compound; space group; theory; result
Ni2PdSe4; P-1; r2SCAN; "unit cell volume 128.5 Å³; number of formula units Z 1"
demicheleite-(Cl) (BiSCl); Pnma, No. 62; rev-vdW-DF2; "unit cell volume 310.0 Å³; number of formula units Z 4"
CsCo3O6; Cmcm, No. 63; r2SCAN; "unit cell volume 572.4 Å³; number of formula units Z 4"
Sr4Ga2Al; R-3m, No. 166; r2SCAN+SOC; unit cell volume (hexagonal axes, Z = 3) 710.4 Å³
MnPd5Zn6; Immm, No. 71; r2SCAN; unit cell volume (Z = 2) 337.0 Å³
Hf2NbRh6Zn3; Immm, No. 71; MACE-MPA-0 (machine-learned potential); "unit cell volume 365.2 Å³; number of atoms in the cell 24"
Al2SiO2N2; R3m, No. 160; r2SCAN; "unit cell volume (hexagonal axes) 367.9 Å³; number of atoms in the cell 42"
TaNb2W3; P4/mmm, No. 123; r2SCAN; unit cell volume (Z = 1) 100.8 Å³
(HF)4(ClF); P1, No. 1; r2SCAN+D4; unit cell volume (Z = 1) 117.0 Å³
VSn; I4/mmm, No. 139; HSE06; "unit cell volume (Z = 4) 149.5 Å³; volume per atom 18.69 Å³"
Hg8Se3Te5; P3m1, No. 156; Stillinger-Weber (force field); "unit cell volume 504.6 Å³; number of formula units Z 1; volume per atom 31.54 Å³"
LaPt3Be2; P6/mmm, No. 191; PBE; "unit cell volume (6 atoms) 95.04 Å³; volume per atom 15.84 Å³"
SiGe; P-6m2; PET-OMAD-S (machine-learned potential); "unit cell volume 84.88 Å³; number of formula units Z 2"
NaLiNb2S4; P-3m1, No. 164; PET-OMat-S (machine-learned potential); unit cell volume (8 atoms) 137.0 Å³
hauerite (MnS2); -; PBE; unit cell volume (12 atoms) 214.7 Å³
SiSn; C2/m; PBEsol; "unit cell volume 426.8 Å³; number of formula units Z 8"
SrGeF6; Fm-3m; PET-MAD-S 1.6 (machine-learned potential); "unit cell volume (32 atoms) 597.3 Å³; volume per atom 18.66 Å³"
Li2TiS2; P-3m1; r2SCAN; "unit cell volume (5 atoms) 78.40 Å³; volume per atom 15.68 Å³"
SrCdWMoO8; I-4; PBEsol; unit cell volume (Z = 2) 318.9 Å³
Cu; -; MEAM (force field); "unit cell volume (4 atoms) 47.17 Å³; volume per atom 11.79 Å³"
BePb3S4; C2/m, No. 12; PET-OMat-S (machine-learned potential); "unit cell volume 434.8 Å³; number of formula units Z 2"
Ag6SeO6; R-3, No. 148; PET-OMat-S (machine-learned potential); "unit cell volume (hexagonal axes) 564.2 Å³; number of atoms in the cell 39"
TiNbO4; I-4m2; PBEsol; unit cell volume (Z = 2) 145.7 Å³
GeSc2Se2Te2; I-4m2, No. 119; LDA; unit cell volume (14 atoms) 349.7 Å³